Calculated properties

Crystal & Space group & Functional & Remark & Result \\
\hline
BeCO3 & I-4 & r2SCAN meta-GGA & - & cell volume 463.6 Å³; number of formula units Z 8 \\
trigonal SbBr₃ & P3̄1m & r2SCAN+rVV10 & - & volume of the unit cell (8 atoms) 267.5 Å³ \\
rhombohedral AlGeS₃ & R3̄ & r2SCAN+D4 & - & volume of the conventional unit cell (hexagonal axes, 30 atoms) 596.4 Å³; volume per atom 19.88 Å³ \\
hexagonal MnSc₂GaO₆ & P6̄m2 & r2SCAN meta-GGA & - & unit cell volume 110.0 Å³; number of atoms in the cell 10 \\
Ti4CuHg3 & I4/mmm & DFT (PBEsol) & - & unit cell volume 270.6 Å³; number of formula units Z 2 \\
orthorhombic CsO & Cmce & MACE-MPA-0 (machine-learned potential) & - & conventional cell volume (16 atoms) 455.5 Å³ \\
monoclinic PbSi₇ & Cm & HSE06 hybrid DFT & - & volume of the unit cell 352.5 Å³; number of atoms in the cell 16 \\
monoclinic Mg₄AsPN₆ & Cm & PET-OMat-S+D3(BJ) (machine-learned potential) & - & conventional cell volume 273.2 Å³; number of atoms in the cell 24; volume per atom 11.38 Å³ \\
trigonal Zr₂SSe₂Te & P3m1 & r2SCAN+D3(BJ) & - & unit cell volume 158.6 Å³; number of formula units Z 1 \\
trigonal Sc₃Ag₂Cu & P3̄m1 & r2SCAN meta-GGA & - & cell volume V 227.8 Å³; number of atoms in the cell 12 \\
Pb2Mg2S3Se & Pmm2 & r2SCAN+SOC & - & unit cell volume 235.9 Å³; number of atoms in the cell 8; volume per atom 29.49 Å³ \\
tetragonal BiAsO₄ & I4₁/amd & DFT (PBE) & - & volume of the conventional unit cell 354.7 Å³; number of atoms in the cell 24 \\
monoclinic TiSn₂Se₆ & C2/m & optB88-vdW & - & unit-cell volume (Z = 2) 457.5 Å³ \\
tetragonal Sr₂ZrHfO₆ & I4/m & SevenNet-0 (machine-learned potential) & - & volume of the conventional unit cell 283.0 Å³; number of formula units Z 2 \\
zincblende AgBr & - & GFN1-xTB (tight binding) & - & conventional cell volume (Z = 4) 253.0 Å³ \\
tetragonal HfZr₃Se₈ & P4̄m2 & MACE-MPA-0 (machine-learned potential) & - & unit cell volume 291.0 Å³; number of formula units Z 1; volume per atom 24.25 Å³ \\
C49 ZrSi₂ & - & r2SCAN+rVV10 & - & cell volume V 199.9 Å³; number of formula units Z 4 \\
NbWAl10 & P312 & DFT (PBEsol) & - & unit cell volume 187.3 Å³; number of atoms in the cell 12 \\
Zr2Zn16Ga & R3m & r2SCAN meta-GGA & - & volume of the conventional unit cell (hexagonal axes) 844.7 Å³; number of atoms in the cell 57 \\
orthorhombic K₂MnTiS₄ & Fddd & r2SCAN+rVV10 & - & unit cell volume (Z = 8) 1700 Å³ \\
rhombohedral KNa₂UF₆ & R3 & r2SCAN+U & - & volume of the conventional unit cell (hexagonal axes, 30 atoms) 486.0 Å³ \\
HfO2 & P42/nmc & DFT-LDA & - & unit cell volume 63.82 Å³; number of atoms in the cell 6 \\
tetragonal BaPd₂AsSb & I4/mmm & PET-OMAD-S (machine-learned potential) & - & unit-cell volume (20 atoms) 446.2 Å³ \\
orthorhombic Li₂S₂O₇ & Pnma & r2SCAN meta-GGA & - & cell volume V 525.8 Å³; number of atoms in the cell 44 \\
trigonal CdS & P3₁21 & DFT-LDA & doubtful & cell volume (6 atoms) 115.4 Å³; volume per atom 19.23 Å³ \\
rhombohedral Be₂(BO₃)F & R3̄c & r2SCAN meta-GGA & - & volume of the conventional unit cell (hexagonal axes, 42 atoms) 425.5 Å³ \\
tetragonal AgCuIn₄ & P4/mmm & r2SCAN meta-GGA & - & cell volume V 134.2 Å³; number of atoms in the cell 6; volume per atom 22.37 Å³ \\
tetragonal Ba₄Mg₃Li & P4/mmm & HSE06 hybrid DFT & - & unit-cell volume 341.9 Å³; number of atoms in the cell 8 \\
orthorhombic K₂O & Fddd & r2SCAN meta-GGA & - & cell volume V 515.0 Å³; number of atoms in the cell 24 \\
Mg15SnNb32O96 & C2 & r2SCAN meta-GGA & - & volume of the conventional unit cell 3303 Å³; number of formula units Z 2 \\
tetragonal PbGeAs₂ & I4̄2d & HSE06 hybrid DFT & - & unit-cell volume (16 atoms) 423.1 Å³ \\
orthorhombic TaWNb & Amm2 & SevenNet-0 (machine-learned potential) & - & unit-cell volume 209.5 Å³; number of atoms in the cell 12 \\